Calculated properties

With r2SCAN, we obtain for Hf$_2$TiC$_2$ [C2/m, monoclinic] a real part of the relative permittivity at 633 nm of 2.2 and an imaginary relative permittivity (2nk) at 633 nm of 13.

Calculations on LaY$_2$In [Pmm2, orthorhombic] with PBEsol yield a wavenumber of the lowest-lying optical phonon at the Brillouin zone centre (negative if imaginary) of 74.92 1/cm.